Computed values

When TaV3O7 (space group P1) is calculated with r2SCAN+U, the total spin moment is 0.00 μB per formula unit.
We ran HSE on iron(III) antimonate (FeSbO4) (space group I41md, tetragonal) (remark: doubtful: a missing or small moment may come from starting with too little spin, or none; other calculations of this phase find no net moment) and found that its total spin moment is 3.0 μB per formula unit.
When cerium monosilicide (CeSi) (space group Pnma, orthorhombic) is calculated with r²SCAN (remark: the magnetic order is undecided), the total spin moment is 1.5 μB per formula unit.
We ran r²SCAN on Ba3RuO6 (space group P21/c, monoclinic) and found that its total spin moment is 0.00 μB per formula unit.
When perovskite calcium ferrate(IV) (space group Pnma, orthorhombic) is calculated with r²SCAN (remark: the magnetic order is undecided), the total spin moment is 0.00 μB per formula unit.
We ran r2SCAN+rVV10 on KMnSb2 (space group I4/mmm, tetragonal) and found that its total spin moment is 0.00 μB per formula unit.
When Fr2RbCrF6 (space group Fm-3m, cubic) is calculated with r2SCAN+U, the total spin moment is 3.0 μB per formula unit.
We ran r²SCAN on MgTiNi14 (space group P4/mmm) and found that its total spin moment is 7.86 μB per formula unit.
When V4C3N (space group Pm-3m, cubic) is calculated with r²SCAN, the total spin moment is 0.00 μB per formula unit.
When Tl3HgO4 (space group Pm-3m, cubic) is calculated with r²SCAN, the total spin moment is 0.00 μB per formula unit.
When Rb3LaCl6 (space group Fm-3m, cubic) is calculated with r²SCAN, the total spin moment is 0.00 μB per formula unit.
We ran r²SCAN on NiPd12Au6 (space group R-3) and found that its total spin moment is 3.58 μB per formula unit.